Computed values

CdTi (space group P4/nmm, No. 129) by r²SCAN (remark: doubtful) -> Fermi velocity averaged over the Fermi surface 3.868 10⁵ m/s
Tl2Sr2N (space group Pmmn, No. 59) by r2SCAN, from the optical spectrum -> intraband plasma frequency 3.74 eV
B2PSb (space group R3m, No. 160), -1.5% [0001] uniaxial strain by r2SCAN+D4 -> theoretical Eg^dir 1.692 eV
Ba2P7Br (space group P21/m, No. 11) by Boltzmann equation in r2SCAN+rVV10 -> κl,avg (300 K, phonon BTE, r2SCAN) 1.18 W/mK
Sn4CuNaTe5 (space group I-4, No. 82) by r²SCAN -> calculated density 5.94 g/cc, energy relative to competing phases 39 meV/atom, cohesive energy (E_coh) 2.99 eV/atom
6H-PbI2 (space group P3m1) by HSE -> theoretical energy band gap 2.9 eV [expt.: PbI2 (P-3m1): band gap 2.55 eV]
Ca4MgPb3Ge4 (space group P-43m) by SevenNet-l3i5 (machine-learned potential) -> cell volume per atom 29 Å3/atom
hcp Ca (space group P63/mmc) by r²SCAN -> calculated density 1.53 g/cc [expt.: Ca (α, Fm-3m): density 1.55 g/cm³ (300 K)]
V2Pd (space group Fmmm) by r²SCAN -> E_f -0.2 eV/atom
Mo2H3 (space group P-3m1, No. 164) by GGA-PBEsol -> logarithmic average phonon frequency ω_log 25.9 meV, defect-free London length λL 47 nm, ξ_clean 984 nm, λ⟨ω²⟩ 864 meV²
Ag2Nb2O3Se3 (space group R3) by GGA-PBE -> density of states within about 0.2 eV of the Fermi energy 0.520 states/eV per atom
CuGaSe2 grown at 880 °C (anion share 0.62, Cu share 1) with Be at a doping level of 10^19 cm⁻³ by HSE (33% exact exchange) defect energies with mass action -> solute supersaturation Δμ -0.447 eV